Calculated properties

| Formula | Symmetry | Case | Method | Remark | Result | lab value |
|---|---|---|---|---|---|---|
| delafossite GaCuO2(10-10) | No. 166 | 5.1 Å slab | LDA | - | work function φ 5.59 eV | - |
| TiCuO3 | No. 2 | - | PBEsol | doubtful: the gap is so narrow that the bands may be inverted | CBM effective mass 2.26 m0 | - |
| Mo0.5Ta0.5Se2 | No. 194 | random alloy | r2SCAN+rVV10 | - | formation enthalpy -0.84 eV per atom | - |
| Cd3B2O6 | No. 2 | - | r2SCAN | - | hole effective mass at 7° from [10−1] 1.6 m0; hole effective mass at 9° from [101] 3.7 m0; m_h* (8° from b*) 45 m0 | - |
| ordered InSb0.125As0.875 | No. 216 | - | r2SCAN+rVV10 | - | Pugh ratio (K/G) 2.12; longitudinal sound velocity 4.09 km s⁻¹; transverse wave speed c_T 2.20 km s⁻¹; Debye sound velocity v_D 2.46 km s⁻¹; Debye temperature θ_D 238 K; minimum lattice thermal conductivity 0.50 W/m·K | - |
| PdBiF6 | No. 225 | - | r2SCAN | - | net magnetic moment μ 0.12 μB/atom | - |
| Na6Fe2C4O16S | No. 70 | - | r2SCAN+U | - | energy above hull (E_hull) 0.0 meV per atom; mass per unit volume 2.90 g cm⁻³ | Na6Fe2C4O16S (ferrotychite, Fd-3): density 2.79 g/cm³ |
| Al2Ga3YN6 | No. 21 | - | WC | doubtful | harmonic mean of the directional hole effective masses 2.206 m0 | - |
| LiRb2BP2 | No. 12 | - | r2SCAN+rVV10 shifted to the HSE06 gap | - | theoretical absorption onset energy minus bandgap 0.14 eV; direct optical absorption onset E_onset at 10 μm⁻¹ 2.89 eV; 589 nm absorption coefficient due to k-conserving transitions 0.00 per μm; ideal solar cell efficiency η (thickness L = 0.5 μm, direct absorption) 11.1 % | - |
| ReThB4 | No. 65 | - | r2SCAN | - | modulus of elasticity in shear 196 GPa; E-modulus 465 GPa; ν 0.18; mass per unit volume 11.5 g cm⁻³; bulk modulus B 245 GPa; universal anisotropy index A^U 0.06 | - |
| Ni9ZrSb2 | No. 123 | - | r2SCAN | - | density of states at the Fermi level with spin-orbit coupling 0.61 per eV per atom | - |
| NiAsS | No. 31 | - | r2SCAN | metallic, and in good metals electrons carry most of the heat | electronic contribution to the thermal conductivity at 300 K (Wiedemann–Franz law) 29 W/m·K; Pugh ratio (K/G) 1.84; longitudinal sound velocity 5.56 km s⁻¹; transverse wave speed c_T 3.12 km s⁻¹; Debye sound velocity v_D 3.47 km s⁻¹; Debye temperature θ_D 412 K; minimum lattice thermal conductivity 1.0 W/m·K | - |